Simulation summary

Calculations on P-4m2 AlInP2(112) [zincblende (110)] on Pnma LaAsTe(001) with r²SCAN+rVV10 yield a separation work of 0.72 J/m², a smallest cross-interface atomic separation of 2.80 Å and an interface dipole barrier of 0.62 eV.

Calculations on the sodium lithium tantalum oxide NaLiTa₂O₆ (space group No. 146) ((1,1) superlattice) with HSE06 yield an average electron effective mass of 0.86 mₑ.

Calculations on Sc2Ir5SiB2 (space group P4/mbm) with r²SCAN + SOC (remark: The undoped crystal's own electrons and holes change the coefficient by 10 μV/K or more up to 10²¹ per cm³ at 300 K, up to 10²¹ at 600 K and up to 10²¹ at 900 K, and the second set's often at heavier doping and lower temperature too. Those values, of which some even have their sign reversed, hang on the overlap, and on giving electrons and holes the same relaxation time. r2SCAN can close a real gap. HSE06 gives these bands no gap) yield a S (undoped, τ ∝ 1/DOS, 300 K) of -25 uV/K, a S (undoped, τ ∝ 1/DOS, 600 K) of -45 uV/K and a S (undoped, τ ∝ 1/DOS, 900 K) of -58 uV/K.

Calculations on B₂NaO₆Rb₃ (space group No. 164) with r2SCAN yield an average electron effective mass of 13.00 mₑ.

With r2SCAN, we obtain for a (010) slab of palladium telluride Pd₅Te (space group No. 12) (Pd₅Te termination above Pd₅Te) a surface relaxation Δz of the outer Te atoms (relative to the slab center, outward positive) of 0.13 Å.

Calculations on ScSbO3 (space group R3m) with PBEsol yield a reciprocal of the direction-averaged inverse hole effective mass of 1.667 mₑ, a G_VRH of 34.28 GPa, a VRH Young's modulus of 90.84 GPa, an elastic constant C11 of 178.8 GPa and an elastic constant C12 of 94.02 GPa.

Calculations on cubic perovskite lanthanum chromite with HSE06 yield a theoretical band-gap energy of 3.5 eV. Experimentally, LaCrO3 (Pnma) has a band gap of 3.21 eV (powder).

Calculations on RbTl2TaI8 (space group P2/m) with r²SCAN+rVV10 yield a distance to the convex hull of 57 meV/atom, an atomisation energy per atom of 2.87 eV/atom, a mass density of 5.51 g/cm3 and a heat of formation with spin-orbit effects included of -0.710 eV/atom.